Simulation summary

| Crystal | Symmetry | Method | Wavelength (dip in reflectance) [nm] | Reflectance (dip in reflectance) [%] |
|---|---|---|---|---|
| CaAc2TlN | P4/mmm | r2SCAN+rVV10 | 520 | 43 |
| triclinic Ba₂Bi₄Sn₃ | P1̄ | r2SCAN+rVV10 | 400 | 48 |